Simulation summary

formula & space group & case & expt. & method & remark & result \\
\hline
FeCoB2 & P21/m & - & - & PET-OMat-S (machine-learned potential) & - & bulk elastic modulus 270 GPa \\
Na2Sr2Ti4VSi2O16(PO4) & P1 & - & - & DFT-r2SCAN & - & total magnetic moment per atom 0.0 μB per atom \\
B11 AgZr & - & - & - & PET-OMAD-S (machine-learned potential) & - & elastic constant C44 72.86 GPa; VRH Poisson's ratio 0.320; speed of sound (longitudinal, polycrystalline) 4.464 km/s; polycrystalline transverse sound velocity 2.298 km/s; Debye temperature ΘD from the average sound velocity 285.3 K \\
beta-lithium aluminide & Fd-3m, No. 227 & - & - & AM05 & - & DOS near EF (about ±0.4 eV) 0.185 states/eV per atom; intraband plasma frequency ωp (isotropic average) 3.077 eV; bulk resistivity × MFP, directional mean 30.15 10⁻¹⁶ Ω m² \\
beta-VO(PO4) & Pnma & temperature: 300 & - & DFT-r2SCAN & - & phonon thermal conductivity κph in the direction where it is highest, from the Boltzmann equation with r2SCAN at 300 K 8.07 W m⁻¹ K⁻¹; isotopically pure average lattice thermal conductivity at 300 K (r2SCAN, BTE) 5.01 W m⁻¹ K⁻¹; 4ph scattering rate Γ_4ph normalised by the total rate for heat-carrying modes at 300 K (BTE with r2SCAN force constants) 11 %; r2SCAN BTE mean free path Λ50 at 50% thermal conductivity accumulation at 300 K 16.7 nm \\
tetragonal ZnBaPo2 & I4/mcm, No. 140 & - & - & r2SCAN+rVV10 & - & heat of formation -1.0 eV/atom \\
tetragonal AlLiGe2As4 & I-4, No. 82 & - & - & r2SCAN+rVV10 & - & total magnetic moment per atom 0.0 μB per atom \\
HfVNbN3 & I4mm & - & - & MACE-MPA-0 (machine-learned potential) & not the ground state & modulus of rigidity (Hill average) 106.0 GPa; VRH Young's modulus 283.4 GPa; elastic constant C11 465.3 GPa; elastic constant C12 250.3 GPa; elastic constant C13 180.1 GPa; elastic constant C33 465.8 GPa \\
triclinic C8N4S6 & P-1, No. 2 & - & - & r2SCAN+D4 & - & crystal density 1.82 g/cc; energy above the convex hull of competing phases 423 meV atom⁻¹ \\
AlB2-type VB2 & P6/mmm & +1.5% uniaxial strain along [11-20], other dimensions held & - & DFT-PBEsol & - & average nearest-neighbor distance ⟨dNN⟩ 1.910 angstrom; shortest center-to-vertex distance in the V coordination polyhedron 2.277 angstrom; longest V bond length in the first coordination shell 2.294 angstrom \\
Li2H & P-3m1 & - & - & optB86b-vdW & - & average volume per atom 12 A^3/atom \\
B2 CdAg & - & under an applied pressure of 3 GPa & CdAg (β' (B2), Pm-3m) at ambient pressure: a = 3.332 Å (stable below 210 °C) & DFT-PBEsol & - & lattice parameter a 3.276 angstrom; crystal density 10.41 g/cc; average nearest-neighbor distance ⟨dNN⟩ 2.837 angstrom; shortest center-to-vertex distance in the Ag coordination polyhedron 2.837 angstrom; longest Ag bond length in the first coordination shell 2.837 angstrom; ΔV/V0 -2.816 % \\